First-principles data

PBEsol+DMFT predicts that the barium nickel silver oxide Ba4NiAgO8 (Cmmm, No. 65) (uniaxial strain ε = +2% along [100]) has an electronic heat capacity coefficient γ of 3.88 mJ/(mol K²). PBEsol+DMFT predicts that the Rh-Ni compound Rh5Ni3 (Cmmm, No. 65) (at the lattice parameters of Cu5Ni3) has an electronic heat capacity coefficient γ of 50.040 mJ/(mol K²). PBEsol+DMFT predicts that Hf4Zr4MoW3Ir4 (P-43m) has an electronic heat capacity coefficient γ of 33.18 mJ/(mol K²). PBEsol+DMFT gives Co2B (I4/mcm) an electronic heat capacity coefficient γ of 32.49 mJ/(mol K²). When it is measured, the Sommerfeld coefficient is 13.401 mJ/(mol K²). PBEsol+DMFT predicts that VZr3CN (Imm2, No. 44) has an electronic heat capacity coefficient γ of 8.058 mJ/(mol K²). PBEsol+DMFT gives a (001)-oriented surface of yttrium nickelate (YNiO3) (Pnma, No. 62) (10.3 Å thin film) an electronic heat capacity coefficient γ of 30.815 mJ/(mol K²). PBEsol+DMFT predicts that the titanium tantalum silicide TiTa3Si2 (Fmm2, No. 42) has an electronic heat capacity coefficient γ of 9.492 mJ/(mol K²). PBEsol+DMFT gives CoAl7 (Fm-3m) (on the lattice of CoPd7) an electronic heat capacity coefficient γ of 10.184 mJ/(mol K²). PBEsol+DMFT predicts that the Ti-In compound TiIn3 (I4/mmm, No. 139) has an electronic heat capacity coefficient γ of 5.760 mJ/(mol K²). PBEsol+DMFT gives the tungsten chromium platinum carbide WCr2PtC (P4/mmm, No. 123) (+1% biaxial strain in (001), no Poisson relaxation) an electronic heat capacity coefficient γ of 24.085 mJ/(mol K²). PBEsol+DMFT predicts that the Mo-Pt-Ni compound Mo2Pt4Ni3 (C2/m, No. 12) has an electronic heat capacity coefficient γ of 16.650 mJ/(mol K²). PBEsol+DMFT gives Cr6FeCo5 (Immm) an electronic heat capacity coefficient γ of 309.8 mJ/(mol K²). PBEsol+DMFT gives GeCu3O4 (Pc, No. 7) an electronic heat capacity coefficient γ of 24.408 mJ/(mol K²). PBEsol+DMFT gives Co4Pt5 (I4/mmm) an electronic heat capacity coefficient γ of 131.94 mJ/(mol K²). PBEsol+DMFT gives the Pd-Sn compound Pd2Sn3 (P6_3/mmc, No. 194) an electronic heat capacity coefficient γ of 3.925 mJ/(mol K²). PBEsol+DMFT predicts that the (11-20) surface of CoCu2Al (R3m) (5.2 Å film) has an electronic heat capacity coefficient γ of 20.704 mJ/(mol K²). PBEsol+DMFT gives the V-Mn-Fe compound V5MnFe4 (P4/mmm, No. 123) (biaxial ε_∥ = +1.5%, (001) plane) an electronic heat capacity coefficient γ of 77.57 mJ/(mol K²). PBEsol+DMFT gives the calcium iron silicide CaFe2Si2 (I4/mmm, No. 139) (uniaxial strain ε = -1% along [001]) an electronic heat capacity coefficient γ of 17.250 mJ/(mol K²). PBEsol+DMFT predicts that the chromium oxide Cr6O (P-31m, No. 162) has an electronic heat capacity coefficient γ of 24.906 mJ/(mol K²). PBEsol+DMFT gives the Co-Ni compound CoNi5 (P-62m, No. 189) an electronic heat capacity coefficient γ of 143.70 mJ/(mol K²). PBEsol+DMFT gives the titanium tantalum carbide TiTa2C (Cmmm, No. 65) (at the lattice parameters of ZrTa2C) an electronic heat capacity coefficient γ of 8.884 mJ/(mol K²). PBEsol+DMFT gives the neodymium vanadium oxide NdVO3 (Pm-3m, No. 221) an electronic heat capacity coefficient γ of 22.105 mJ/(mol K²). PBEsol+DMFT predicts that NbZrCAs (P6_3mc, No. 186) has an electronic heat capacity coefficient γ of 1.520 mJ/(mol K²). PBEsol+DMFT gives the gold nickel rhodium oxide Au2NiRhO4 (R-3m, No. 166) (2/2 superlattice) (remark: doubtful: the k-mesh, or the interpolation on it, may be too coarse) an electronic heat capacity coefficient γ of 18.064 mJ/(mol K²). PBEsol+DMFT predicts that the Ag-Ni-Pd-Sn compound AgNi2Pd2Sn (Imm2, No. 44) has an electronic heat capacity coefficient γ of 39.360 mJ/(mol K²). PBEsol+DMFT predicts that the Ru-In compound RuIn2 (P4/mmm, No. 123) has an electronic heat capacity coefficient γ of 3.441 mJ/(mol K²). PBEsol+DMFT gives the lanthanum cobalt lead silicide LaCo2PbSi (I4mm, No. 107) an electronic heat capacity coefficient γ of 9.895 mJ/(mol K²). PBEsol+DMFT predicts that Sr2NiO3Br (P4/nmm) has an electronic heat capacity coefficient γ of 33.642 mJ/(mol K²). PBEsol+DMFT gives the W-Pd-Pt compound WPdPt (Cmcm, No. 63) (biaxial ε_∥ = +2.4%, (100) plane) an electronic heat capacity coefficient γ of 4.572 mJ/(mol K²). PBEsol+DMFT predicts that the Y-Co-Al-Sn compound Y3CoAl3Sn2 (P-62m, No. 189) has an electronic heat capacity coefficient γ of 7.749 mJ/(mol K²). PBEsol+DMFT predicts that a sheet of V2MoS6 (C2/m) (1 layer) has an electronic heat capacity coefficient γ of 14.697 mJ/(mol K²). PBEsol+DMFT predicts that the calcium nickel carbide CaNiC (P4_2/mmc, No. 131) has an electronic heat capacity coefficient γ of 3.495 mJ/(mol K²).